Calculations on triclinic KCu3Ni3Sc(P2O7)4 (space group P1) with r2SCAN+U yield a volume of the conventional unit cell of 488.4 Å³ and a number of atoms in the cell of 44.
With GGA-PBEsol, we obtain for HfSi5N8 (space group F-43m) a volume of the conventional unit cell (56 atoms) of 511.0 Å³.
Calculations on tetragonal AgHg2AlTe4 (space group I-42m) with r²SCAN yield a volume of the conventional unit cell (Z = 2) of 528.7 Å³.
With SevenNet-l3i5 (machine-learned potential), we obtain for cubic V4SiTe8 (space group F-43m) a volume of the conventional unit cell (52 atoms) of 1377 Å³.